DFT results

1. Ca5BiPO2 (space group Cm): mBEEF unit-cell volume (18 atoms) 427.0 Å³
2. MoNi (space group P-6m2): EAM (force field) unit-cell volume 28.53 Å³, number of atoms in the cell 2